DFT results

Compound & Space group & Method & Result \\
\hline
hexagonal CdHgO2 & P6_3/mmc, hexagonal & MACE-MPA-0 (machine-learned potential) & volume of the conventional unit cell 138.4 Å³; number of formula units Z 2 \\
vacancy-ordered double perovskite Rb2ZrCl6 & Fm-3m & r2SCAN+rVV10 & volume of the conventional unit cell 1016 Å³; number of atoms in the cell 36 \\
Ba3Pb5O8 & I4mm & SevenNet-l3i5 (machine-learned potential) & volume of the conventional unit cell 689.0 Å³; number of formula units Z 2; volume per atom 21.53 Å³ \\
tetragonal Fe8GaP4 & I4/m, tetragonal & DFT (PBEsol) & volume of the conventional unit cell (26 atoms) 302.1 Å³ \\
orthorhombic MgBe4Te5 & Cmc2_1, orthorhombic & r2SCAN+rVV10 & volume of the conventional unit cell 973.2 Å³; number of atoms in the cell 40 \\
Li3(N3)Br2 & C2/m & r2SCAN meta-GGA & volume of the conventional unit cell (16 atoms) 312.0 Å³ \\
monoclinic La3ScO6 & P2_1/c, monoclinic & r2SCAN meta-GGA & volume of the conventional unit cell 305.4 Å³; number of formula units Z 2 \\
orthorhombic BaZn2BiP & F222, orthorhombic & r2SCAN meta-GGA & volume of the conventional unit cell 490.0 Å³; number of atoms in the cell 20; volume per atom 24.50 Å³ \\
hexagonal AgGa4 & P-6m2, hexagonal & DFT (PBEsol) & volume of the conventional unit cell (10 atoms) 173.1 Å³ \\
orthorhombic TiCoCuAl & Pmm2, orthorhombic & optB86b-vdW & volume of the conventional unit cell (Z = 1) 52.12 Å³ \\
Cu2Ta3NbSb6 & Fmm2 & DFT (PBEsol) & volume of the conventional unit cell 923.3 Å³; number of atoms in the cell 48 \\
monoclinic Cd3SnPb2As3Sb3 & Cm, monoclinic & r2SCAN meta-GGA & volume of the conventional unit cell (Z = 2) 781.0 Å³ \\
monoclinic Hf2ZrS5Se & Cm, monoclinic & r2SCAN+D3(BJ) & volume of the conventional unit cell (18 atoms) 414.1 Å³ \\
NbMoO4 & I41md & r2SCAN+U & volume of the conventional unit cell 288.7 Å³; number of atoms in the cell 24 \\
hexagonal FeGe & P6/mmm & B3LYP & volume of the conventional unit cell 97.74 Å³; number of atoms in the cell 6; volume per atom 16.29 Å³ \\
monoclinic C10H8N2O2 & C2/c, monoclinic & r2SCAN+rVV10 & volume of the conventional unit cell (88 atoms) 772.6 Å³ \\